[r²SCAN] PuTc2Ge2C (P4/mmm): L* = 77, a* (CIELAB colour) = -2, b* (CIELAB color) = 4, colour coordinate C* (CIELAB) = 5
[r²SCAN] WCs2O4 (Pnma, no. 62): lattice vibrational free energy at 50 K = 49 meV atom⁻¹, lattice vibrational free energy at 100 K = 42 meV atom⁻¹, lattice vibrational free energy at 200 K = 18 meV atom⁻¹, lattice vibrational free energy at 298 K = -16 meV atom⁻¹, lattice vibrational free energy at 600 K = -158 meV atom⁻¹, lattice vibrational free energy at 1000 K = -401 meV atom⁻¹
[r²SCAN] NiCuSn2 (P21/m): electric field gradient Vzz at Ni = 2.11 ×10²¹ V/m², EFG asymmetry (Ni) = 0.86, modulus of the nickel nuclear quadrupole coupling e²Qq/h = 8.26 MHz, highest nuclear quadrupole resonance frequency of nickel = 4.61 MHz, electric field gradient Vzz at Cu = 3.97 ×10²¹ V/m², EFG asymmetry (Cu) = 0.50
[HSE06] zincblende SiGe, fluorine interstitial adjacent to a phosphorus substitutional on silicon, ordered alloy phase (remark: P_Si(+1) can rearrange into a lower defect; F_i can rearrange into a lower defect): binding energy of the complex (EF = Ev + Eg/2, positive = bound) = 0.33 eV, binding energy of the complex (n-type limit, EF = Ec, positive = bound) = 0.33 eV, binding energy of the complex (neutral defects, positive = bound) = 1.42 eV
[r2SCAN+rVV10] rhombohedral NiS(11-20)/cubic ZrN(100) interface: work of separation W_sep = 2.21 J/m2, smallest cross-interface atomic separation = 1.96 Å, Φ(NiS) − Φ(ZrN) = 3.61 eV
[r2SCAN+rVV10] C12H6Br4 (C2/c, no. 15): second-order elastic constant C44 = 1.3 GPa, second-order elastic constant C55 = 9.5 GPa, second-order elastic constant C66 = 1.9 GPa, second-order elastic constant C15 = 1.1 GPa, second-order elastic constant C25 = 2.6 GPa, second-order elastic constant C35 = -6.0 GPa
[r2SCAN+rVV10] CrPbZnMgO6 (R3, no. 146): computed energy gap = 0.67 eV
[r²SCAN] La2CeYN4 (P2/m): hyperbolic bandwidth = 0.00 eV, avg. Im ε_inter for λ from 800 to 2500 nm = 8.5
[r2SCAN+rVV10] BaS3 (P21212, no. 18) (remark: without LO-TO splitting): highest-frequency Γ mode without LO–TO splitting = 461 1/cm
[r²SCAN] Au2Ni (I4/mmm, no. 139): computed energy gap = 0.00 eV
[r2SCAN, from the Fermi surface] TiLaN2 (Pmmn, no. 59): direction-averaged plasma frequency = 3.60 eV
[optPBE-vdW] MnCo5Zn6 (Cmmm): D(E) averaged from about 0.4 eV below to about 0.4 eV above EF = 0.986 states/eV per atom, DOS spin polarization near EF = -45.55 %, largest on-site spin moment = 3.125 Bohr magnetons